{"compound": "Au₂GeSe₃", "space_group": "Cc, no. 9", "method": "r2SCAN", "lowest Γ-point phonon frequency excluding acoustic modes (imaginary reported as negative) [cm^-1]": 33.66}
{"compound": "alpha-N", "space_group": "Pa-3", "system": "at 3 GPa", "method": "vdW-DF3-opt1", "remark": "doubtful: the result may have an error that comes from the set-up or the analysis", "lowest Γ-point phonon frequency excluding acoustic modes (imaginary reported as negative) [cm^-1]": 30.62}
{"compound": "ordered In₀.₂₅Ga₀.₇₅P₀.₅Sb₀.₅", "space_group": "P4̄m2, no. 115", "method": "PET-OMat-S (machine-learned potential)", "lowest Γ-point phonon frequency excluding acoustic modes (imaginary reported as negative) [cm^-1]": 49.14}
{"compound": "Ti-Pd-Ni-Ga compound TiPdNiGa", "space_group": "F4̄3m, no. 216", "method": "HSE06", "lowest Γ-point phonon frequency excluding acoustic modes (imaginary reported as negative) [cm^-1]": 65.24}
{"compound": "LaSeCl", "space_group": "Pmmn, no. 59", "method": "SevenNet-l3i5+D3(BJ) (machine-learned potential)", "remark": "doubtful: it relaxed to a cell whose proportions differ from the given one's by over 8%", "lowest Γ-point phonon frequency excluding acoustic modes (imaginary reported as negative) [cm^-1]": 53.24}
{"compound": "L21 ZrRu₂Sn", "method": "rev-vdW-DF2", "lowest Γ-point phonon frequency excluding acoustic modes (imaginary reported as negative) [cm^-1]": 181.9}
{"compound": "lithium bismuth titanium oxide LiBiTi₂O₆", "space_group": "Pmm2, no. 25", "method": "SevenNet-l3i5 (machine-learned potential)", "lowest Γ-point phonon frequency excluding acoustic modes (imaginary reported as negative) [cm^-1]": 50.57}
{"compound": "BaHSeI", "space_group": "P63mc", "method": "PBEsol", "lowest Γ-point phonon frequency excluding acoustic modes (imaginary reported as negative) [cm^-1]": 30.64, "orientationally averaged electronic relative permittivity εr,∞": 3.843, "mean long-wavelength refractive index": 1.960, "birefringence Δn (ne − no)": -0.071}
{"compound": "Zr-Ir-Cd compound Zr₂Ir₃Cd₂", "space_group": "R3̄m, no. 166", "system": "-1.2% [11̄00] uniaxial strain", "method": "PET-OMat-S (machine-learned potential)", "lowest Γ-point phonon frequency excluding acoustic modes (imaginary reported as negative) [cm^-1]": 64.85}
{"compound": "Co-Cu-Sn compound CoCu₄Sn", "space_group": "F4̄3m, no. 216", "method": "HSE06", "remark": "not the ground state", "lowest Γ-point phonon frequency excluding acoustic modes (imaginary reported as negative) [cm^-1]": -112.4}
{"compound": "Ba₅Sb₂OTe", "space_group": "P4/mmm, no. 123", "method": "PBEsol", "lowest Γ-point phonon frequency excluding acoustic modes (imaginary reported as negative) [cm^-1]": -60.86}
{"compound": "Nb-Ni-Cu-In compound NbNiCuIn", "space_group": "F4̄3m, no. 216", "system": "in the HfNiCuIn lattice", "method": "r2SCAN", "lowest Γ-point phonon frequency excluding acoustic modes (imaginary reported as negative) [cm^-1]": 118.8}
{"compound": "zinc tin oxide Zn₃SnO", "space_group": "Pm3̄m, no. 221", "method": "LDA", "lowest Γ-point phonon frequency excluding acoustic modes (imaginary reported as negative) [cm^-1]": -140.1}
{"compound": "Mg2Ni4AsP3", "space_group": "Amm2", "system": "+5.4% shear strain between [100] and [001]", "method": "MACE-MPA-0 (machine-learned potential)", "lowest Γ-point phonon frequency excluding acoustic modes (imaginary reported as negative) [cm^-1]": 38.67}
{"compound": "lithium strontium copper oxide LiSr₂CuO₄", "space_group": "P4/mmm, no. 123", "method": "SG4", "lowest Γ-point phonon frequency excluding acoustic modes (imaginary reported as negative) [cm^-1]": 109.6}
{"compound": "Al2Ga3BP6", "space_group": "Pmm2", "method": "PBEsol", "lowest Γ-point phonon frequency excluding acoustic modes (imaginary reported as negative) [cm^-1]": 72.40}
{"compound": "B2 nickel monoaluminide", "space_group": "Pm3̄m, no. 221", "system": "+1% [110] uniaxial strain", "method": "optB88-vdW", "lowest Γ-point phonon frequency excluding acoustic modes (imaginary reported as negative) [cm^-1]": 269.9}
{"compound": "Ti₃Se₂S₄", "space_group": "C2/m, no. 12", "system": "at p = 2 GPa", "method": "r2SCAN+D3(BJ)", "lowest Γ-point phonon frequency excluding acoustic modes (imaginary reported as negative) [cm^-1]": 114.1}
{"compound": "SrZn2O3", "space_group": "Immm", "method": "MACE-MPA-0 (machine-learned potential)", "lowest Γ-point phonon frequency excluding acoustic modes (imaginary reported as negative) [cm^-1]": 86.97}
{"compound": "SnSeTe", "space_group": "P3̄m1, no. 164", "system": "+3% (0001) biaxial strain, out-of-plane dimension fixed", "method": "rVV10", "lowest Γ-point phonon frequency excluding acoustic modes (imaginary reported as negative) [cm^-1]": 21.83}
{"compound": "LaRhSi3", "space_group": "I4mm", "method": "HSE06", "lowest Γ-point phonon frequency excluding acoustic modes (imaginary reported as negative) [cm^-1]": 133.9}
{"compound": "Ti-Rh compound Ti₂Rh", "space_group": "I4/mmm, no. 139", "system": "-3% strain along the [001] axis, no transverse cell relaxation", "method": "PBEsol", "lowest Γ-point phonon frequency excluding acoustic modes (imaginary reported as negative) [cm^-1]": 186.9}
{"compound": "Mg2PbSiP4", "space_group": "I-4", "method": "PET-OMat-S (machine-learned potential)", "lowest Γ-point phonon frequency excluding acoustic modes (imaginary reported as negative) [cm^-1]": 89.89}
{"compound": "CoNiCuAl3", "space_group": "Amm2", "method": "MACE-MPA-0 (machine-learned potential)", "lowest Γ-point phonon frequency excluding acoustic modes (imaginary reported as negative) [cm^-1]": 107.0}